According to DFT-LDA, Nb2OsIrSn2 (space group R3m) has a volume of the unit cell (hexagonal axes, 18 atoms) of 347.4 Å³.
At the DFT (PBE) level, Au4BrCl3 (space group Imm2) shows a cell volume V of 468.5 Å³, a number of formula units Z of 2 and a volume per atom of 29.28 Å³.
At the r2SCAN+U+rVV10 level, TiV2Cl6 (space group C2/m) shows a unit-cell volume of 396.0 Å³ and a number of atoms in the cell of 18.
At the DFT (r2SCAN) level, LaRuB4 (space group Pbam) shows a volume of the unit cell of 267.4 Å³ and a number of atoms in the cell of 24.
According to PBE+U, Ca3GdCoO6 (space group R-3c) has a cell volume V (hexagonal axes, Z = 6) of 832.9 Å³.
At the DFT (r2SCAN) level, ScNb5C3 (space group C2/m) shows a unit cell volume (Z = 4) of 523.4 Å³.
According to r2SCAN+U, CoTiO4 (space group I4_1md) has a cell volume of 229.9 Å³, a number of atoms in the cell of 24 and a volume per atom of 9.580 Å³.
At the DFT (r2SCAN) level, Cr3Te4 (space group Pm-3m) shows a unit cell volume of 177.1 Å³ and a number of formula units Z of 1.
At the SevenNet-l3i5 (machine-learned potential) level, Ca2IrPtN2 (space group Pmmm) shows a unit cell volume (Z = 1) of 100.1 Å³.
At the DFT (PBEsol) level, Sc2GaAlN4 (space group P2/m) shows a cell volume V of 80.09 Å³ and a number of formula units Z of 1.
At the BLYP level, NbV3 (space group Fm-3m) shows a volume of the unit cell (Z = 4) of 244.5 Å³.
According to DFT (r2SCAN), Rb3MgH5 (space group I4/mcm) has a cell volume V of 765.0 Å³, a number of formula units Z of 4 and a volume per atom of 21.25 Å³.
According to DFT (r2SCAN), Ta4W5 (space group I4/mmm) has a unit-cell volume of 301.0 Å³ and a number of formula units Z of 2.
According to DFT (r2SCAN), K2WF6 (space group P-62m) has a volume of the unit cell of 120.9 Å³ and a number of formula units Z of 1.
According to DFT (PBEsol), Bi (space group P4/nmm) has a volume of the unit cell of 66.75 Å³, a number of atoms in the cell of 2 and a volume per atom of 33.38 Å³.
At the MACE-MPA-0 (machine-learned potential) level, Sr4Rh2Au2CN (space group I4/mmm) shows a cell volume V (Z = 2) of 462.1 Å³ and a volume per atom of 23.11 Å³.
At the PET-MAD-S 1.6 (machine-learned potential) level, HfTaCN (space group P3m1) shows a unit-cell volume (4 atoms) of 45.39 Å³.
According to r2SCAN+rVV10, Sr2Bi2Se5 (space group Pnma) has a volume of the conventional unit cell of 1056 Å³, a number of formula units Z of 4 and a volume per atom of 29.34 Å³.
According to MS0, K2BrCl (space group P-6m2) has a cell volume V of 168.5 Å³ and a number of atoms in the cell of 4.
At the DFT (PBE) level, ZrSiS (space group P4/nmm) shows a volume of the conventional unit cell (Z = 2) of 102.7 Å³.
At the DFT (r2SCAN) level, Pd8In2Se (space group P4/mmm) shows a volume of the unit cell of 179.2 Å³ and a number of formula units Z of 1.
At the MACE-MPA-0 (machine-learned potential) level, GdIr2Ga2 (space group I4/mmm) shows a conventional cell volume of 182.4 Å³ and a number of formula units Z of 2.
According to MACE-MPA-0 (machine-learned potential), Ni2Si (space group P4/nmm) has a unit cell volume (6 atoms) of 69.09 Å³ and a volume per atom of 11.51 Å³.
At the hybrid DFT (HSE06) level, HfTiCSb (space group P-6m2) shows a volume of the unit cell of 127.6 Å³ and a number of formula units Z of 2.
According to HISS, NbVSe5 (space group Pnma) has a volume of the conventional unit cell (Z = 4) of 894.3 Å³.
At the DFT (r2SCAN) level, LaPd4AlIn (space group I-4m2) shows a unit-cell volume (14 atoms) of 256.8 Å³.
At the r2SCAN+rVV10 level, PtOF2 (space group P2_12_12) shows a volume of the unit cell of 184.6 Å³, a number of formula units Z of 4 and a volume per atom of 11.54 Å³.
According to DFT (PBEsol), In4Sn4BiSb3 (space group Cm) has a volume of the conventional unit cell of 688.1 Å³ and a number of formula units Z of 2.
At the DFT (r2SCAN) level, SrMgAg2In2 (space group C2/m) shows a conventional cell volume of 298.8 Å³, a number of atoms in the cell of 12 and a volume per atom of 24.90 Å³.
At the DFT (r2SCAN) level, IrPd2Ni3Si3 (space group Amm2) shows a conventional cell volume of 223.9 Å³, a number of formula units Z of 2 and a volume per atom of 12.44 Å³.
According to DFT (r2SCAN), CaNiGeSi2 (space group I4mm) has a unit cell volume of 165.8 Å³ and a number of formula units Z of 2.
At the DFT (PBEsol) level, YMnCo (space group Imma) shows a cell volume (12 atoms) of 182.2 Å³.